Formula	Space group	Case	Functional	Result
Al$_2$RuTi	F$\bar{4}$3m	-	PET-OMAD-S (machine-learned potential)	frequency of the lowest Γ-point optical mode (negative values denote imaginary frequencies) 162.6 cm-1; orientation-averaged linear thermal expansion coefficient α$_L$(300 K) 11.07 10⁻⁶/K; average Grüneisen parameter at 300 K 1.997; isobaric heat capacity C$_p$ at T = 300 K 90.36 J/(mol K); third-law entropy at 298.15 K 105.44 J/(mol K)
Cu$_{10}$Si$_3$	P6$_3$/m	-	r2SCAN	energy above the ground-state hull 81 meV atom⁻¹; cohesive energy (E$_{coh}$) 4.07 eV per atom; DOS at E$_F$ 0.20 per eV per atom; band-structure Sommerfeld coefficient γ$_{band}$ 6.2 mJ/(mol K²); mass density 7.74 g/cc
GeSi11	Pmm2	-	PBEsol	frequency of the lowest Γ-point optical mode (negative values denote imaginary frequencies) 93.05 cm-1; orientation-averaged linear thermal expansion coefficient α$_L$(300 K) 2.234 10⁻⁶/K; average Grüneisen parameter at 300 K 0.370; isobaric heat capacity C$_p$ at T = 300 K 242.9 J/(mol K); third-law entropy at 298.15 K 251.4 J/(mol K)
MoVN$_2$	P$\bar{6}$m2	(11$\bar{2}$0) slab, 4.2 Å film	PBEsol+DMFT	Sommerfeld coefficient γ 10.176 mJ/(mol K²)
Nb2Ni9Au	P4/mmm	-	r2SCAN	energy above the ground-state hull 53 meV atom⁻¹; cohesive energy (E$_{coh}$) 5.00 eV per atom; DOS at E$_F$ 0.27 per eV per atom; band-structure Sommerfeld coefficient γ$_{band}$ 7.6 mJ/(mol K²); mass density 10.41 g/cc; DFT+SOC formation energy -0.159 eV per atom
Rh$_3$Cr$_2$	I4/mmm	+2.25% shear strain between [110] and [001]	PBEsol+DMFT	Sommerfeld coefficient γ 16.325 mJ/(mol K²)
Cr$_6$ZrGe$_6$	Amm2	-	r2SCAN	energy above the ground-state hull 6 meV atom⁻¹; cohesive energy (E$_{coh}$) 3.98 eV per atom; DOS at E$_F$ 0.50 per eV per atom; band-structure Sommerfeld coefficient γ$_{band}$ 15.3 mJ/(mol K²); mass density 7.09 g/cc
Cs2CmBr6	P-3m1	-	r2SCAN+rVV10	energy above the ground-state hull 73 meV atom⁻¹; cohesive energy (E$_{coh}$) 3.43 eV per atom; DOS at E$_F$ 0.63 per eV per atom; band-structure Sommerfeld coefficient γ$_{band}$ 1.79 ×10⁻⁴ k_B/K per atom; mass density 5.10 g/cc; total magnetic moment 6 μB per formula unit
AgNi$_2$S$_4$	P2/m	at 9 GPa	PBEsol+DMFT	Sommerfeld coefficient γ 5.950 mJ/(mol K²)
VTa$_2$B$_6$	P6/mmm	-	r2SCAN	energy above the ground-state hull 48 meV atom⁻¹; cohesive energy (E$_{coh}$) 7.13 eV per atom; DOS at E$_F$ 0.33 per eV per atom; band-structure Sommerfeld coefficient γ$_{band}$ 7.02 mJ/(mol K²); mass density 10.15 g/cc; DFT+SOC formation energy -0.707 eV per atom
AlCo$_4$Si$_3$	Im$\bar{3}$m	-	PBEsol+DMFT	Sommerfeld coefficient γ 35.648 mJ/(mol K²)
lanthanum nickel borocarbide (LaNi2B2C)	I4/mmm	-	r2SCAN	C$_V$ at 50 K 20.4 J/(mol K); C$_V$ at 100 K 55.2 J/(mol K); C$_V$ at 200 K 96.0 J/(mol K); C$_V$ at 298 K 115.8 J/(mol K); C$_V$ at 600 K 137.4 J/(mol K); C$_V$ at 1000 K 144.6 J/(mol K)
AgPdY$_4$	F$\bar{4}$3m	-	r2SCAN	energy above the ground-state hull 3 meV atom⁻¹; cohesive energy (E$_{coh}$) 4.33 eV per atom; DOS at E$_F$ 0.84 per eV per atom; band-structure Sommerfeld coefficient γ$_{band}$ 11.88 mJ/(mol K²); mass density 6.05 g/cc
Al$_4$Fe$_3$Mn$_2$	P$\bar{3}$m1	-	r2SCAN	energy above the ground-state hull 49 meV atom⁻¹; cohesive energy (E$_{coh}$) 4.10 eV per atom; DOS at E$_F$ 0.50 per eV per atom; band-structure Sommerfeld coefficient γ$_{band}$ 10.71 mJ/(mol K²); mass density 5.44 g/cc
D019 Rh$_3$Mo	-	-	PBEsol+DMFT	Sommerfeld coefficient γ 9.148 mJ/(mol K²)
PtCo3	Pm-3m	-	PBEsol+DMFT	Sommerfeld coefficient γ 60.48 mJ/(mol K²)